[r2SCAN+rVV10] BaSn2S5 (Pccn, orthorhombic), calculated at 300 K: median free path ℓ of the phonons that carry heat = 26 nm, median group speed of heat-conducting phonon modes = 2.0 km/s, median phonon lifetime (heat-carrying modes) = 13 ps
[DFT (r2SCAN)] Ru2Si (Pnma), at 300 K: median free path ℓ of the phonons that carry heat = 32 nm, median group speed of heat-conducting phonon modes = 3.0 km/s, median phonon lifetime (heat-carrying modes) = 8.6 ps
[DFT (r2SCAN)] CaPtF6 (R-3), at 300 K: median free path ℓ of the phonons that carry heat = 5.4 nm, median group speed of heat-conducting phonon modes = 2.3 km/s, median phonon lifetime (heat-carrying modes) = 2.7 ps
[r2SCAN+rVV10] PtSe2O5 (C2/c, monoclinic), calculated at 300 K: median free path ℓ of the phonons that carry heat = 25 nm, median group speed of heat-conducting phonon modes = 1.8 km/s, median phonon lifetime (heat-carrying modes) = 14 ps
[DFT (r2SCAN)] Mg2InSbO6 (R3, rhombohedral), calculated at 300 K: median free path ℓ of the phonons that carry heat = 79 nm, median group speed of heat-conducting phonon modes = 3.8 km/s, median phonon lifetime (heat-carrying modes) = 18 ps
[DFT (r2SCAN)] AlTiN2 (P4/mmm), at 300 K: median free path ℓ of the phonons that carry heat = 42 nm, median group speed of heat-conducting phonon modes = 5.8 km/s, median phonon lifetime (heat-carrying modes) = 7.2 ps
[r2SCAN+rVV10] PtSnS4 (C2/m, monoclinic), calculated at 300 K: median free path ℓ of the phonons that carry heat = 130 nm, median group speed of heat-conducting phonon modes = 3.1 km/s, median phonon lifetime (heat-carrying modes) = 34 ps
[DFT (r2SCAN)] scandium tantalate (Pnc2, orthorhombic), calculated at 300 K: median free path ℓ of the phonons that carry heat = 58 nm, median group speed of heat-conducting phonon modes = 3.0 km/s, median phonon lifetime (heat-carrying modes) = 15 ps